Calculated properties

tetragonal Ta<sub>4</sub>PtSi (P4/mcc) | PBE | net moment: 0.00 μB/formula unit
rhombohedral CaAl<sub>2</sub>ThO<sub>6</sub> (R32) | r²SCAN | magnetic moment: 0.00 μB per formula unit